Calculated properties

yttrium nitride [#194] was studied in r2SCAN, where its unit cell volume equals 68.60 Å³ and its number of atoms in the cell equals 4. Within r2SCAN+rVV10, CuGaTeSe [#9] is found to have a unit cell volume (16 atoms) of 385.8 Å³ and a volume per atom of 24.11 Å³.